DFT results

BiWO4F [C2/m] by r2SCAN shifted to the HSE06 gap -> direct-transition absorption onset at α = 1 × 10⁴ cm⁻¹ 5.51 eV, computed absorption onset energy minus bandgap 0.13 eV, direct-transition absorption onset at α = 10 × 10⁴ cm⁻¹ 5.62 eV, direct-transition absorption coefficient α(589 nm) 0.00 per μm, ideal solar cell efficiency for a 0.5 μm thick absorber with direct absorption only 0.0 %
Ba2InSbTe5 [Pnma] by r2SCAN+rVV10 -> bulk modulus K 33 GPa
Co2PtTe6 [P-31m] by r2SCAN+rVV10 -> Co 3d electron count per atom (filled states) 8.0, normalized first moment of the occupied Co 3d projected density of states about EF -1.64 eV, Pt 5d electron count per atom (filled states) 8.9, normalized first moment of the occupied Pt 5d projected density of states about EF -4.00 eV, Te 5s electron count per atom (filled states) 1.9, normalized first moment of the occupied Te 5s projected density of states about EF -11.59 eV
Ir5PdAl6 [Cmmm] by r2SCAN -> bulk resistivity times mean free path along the axis where the product is largest 28.1 ×10⁻¹⁶ Ω m²
Sb2TeSe2 (0001) with an InAs (111)A overlayer by r2SCAN+rVV10 -> work of separation W_sep 0.41 J/m2, minimum interfacial distance 3.22 Å
spinel Mg2GeO4, hole transport by r2SCAN + spin-orbit coupling -> maximum PF/τ at 300 K 32 ×10¹⁰ W/(m K² s), maximum PF/τ at 600 K 56 ×10¹⁰ W/(m K² s), maximum PF/τ at 900 K 68 ×10¹⁰ W/(m K² s)
amorphous Hf–Sc–O–N (31.5 at.% Hf, 3.1 at.% Sc, 60.8 at.% O and 4.6 at.% N) by r2SCAN+rVV10 (remark: a learned potential made the glass) -> ρ 9.173 g/cm³, Young's modulus of elasticity 155.170 GPa, average cation coordination number 6.330, average bond length 2.112 Å, E_form -3.574 eV/atom
Nd3NiGaSe7 [P6_3] by HSE06 (remark: 4f levels left out) -> computed lowest direct bandgap 2.37 eV
BaAg2SiSTe3 [Cm], germanium on the silicon site (Ge_Si), 1/4 substitution by HSE06 -> computed largest energy gap near the Fermi level 1.349 eV, computed occupied-unoccupied gap 1.349 eV
amorphous La47Al28Hf25 oxynitride with 44% N by r2SCAN+rVV10 (remark: a learned potential made the glass; this method failed its lab check; its conductivities tend to be low) -> κAF at 300 K 0.708 W m⁻¹ K⁻¹, thermal diffusivity at 300 K 0.333 mm²/s
BaMnO3 [P6_3mc] by r2SCAN+U -> ΔHf -2.54 eV/atom
InAsO4 [I41/amd], at 600 K by r2SCAN -> frequency below which phonons contribute 50% of κL 79 cm⁻¹, frequency below which phonons contribute 90% of κL 231 cm⁻¹
LaYS2F2 [P4mm] by r2SCAN -> S 3p electron count per atom (filled states) 4.7, occupied S 3p band center relative to the valence band maximum -1.53 eV, F 2p electron count per atom (filled states) 5.5, occupied F 2p band center relative to the valence band maximum -5.44 eV
beta-MgPd3 [Pm-3m], (110) surface, ending in half a plane of Pd over MgPd by r2SCAN -> direction-averaged surface stress (tensile positive) 1.6 N/m
Ba2BiSbS5 [Cmc21] by r2SCAN + spin-orbit coupling (remark: The undoped crystal's own electrons and holes change the coefficient by 10 μV/K or more up to 10²⁰ per cm³ at 300 K, up to 10²⁰ at 600 K and up to 10²⁰ at 900 K, and the second set's often at heavier doping and lower temperature too. Those values hang on the gap, and on giving electrons and holes the same relaxation time. r2SCAN can close a real gap. HSE06 gives these bands a gap of 0.22 eV) -> intrinsic σ/τ along c at 300 K 1.7 ×10¹⁸ per Ω m s, intrinsic σ/τ along c at 600 K 4.3 ×10¹⁸ per Ω m s, intrinsic σ/τ along c at 900 K 7.3 ×10¹⁸ per Ω m s
marcasite FeS2 [Pnnm], (101) surface, ending in S over Fe by r2SCAN -> occupied surface-state energy referenced to the valence band top 0.15 eV, bulk CBM minus lowest unoccupied surface-state energy 0.39 eV, direction-averaged surface stress (tensile positive) 0.3 N/m
NiGe (101) with a Mo (110) overlayer by r2SCAN+rVV10 -> work of separation W_sep 4.16 J/m2, minimum interfacial distance 2.40 Å, contact potential across the interface 0.07 eV
HfMnZn11 [C2/m] by r2SCAN -> electronic density of states at the Fermi level N(EF) 0.24 per eV per atom
Ru5Ga6 [Immm] by r2SCAN -> average Bader charge of Ru -0.61 e, average Bader charge of Ga 0.51 e
Sr2PtGa3Al4 [P-4m2] by r2SCAN (remark: metallic, and in good metals electrons carry most of the heat) -> longitudinal sound velocity 4.41 km/s, average speed of sound 2.57 km/s, Debye temperature (ΘD) 279 K, amorphous limit of the lattice thermal conductivity 0.67 W m⁻¹ K⁻¹
2H-WSe2 [P6_3/mmc], boron on the selenium site (B_Se) by r2SCAN+rVV10 with HSE06 band edges -> N_unpaired (q = 0) 1, N_unpaired (q = -1) 0.00
Au2Al2S2TeSe [P1] by PBEsol -> volume 23.2 Å^3/atom
Cs2LiCl3 [Pnma] by r2SCAN0 -> computed lowest direct bandgap 7.44 eV, mass density 3.15 g/cm³, E_compound − E_competing phases 8 meV per atom
Co3RhBi4 [P-3m1] by r2SCAN+rVV10 -> volume 20.1 Å^3/atom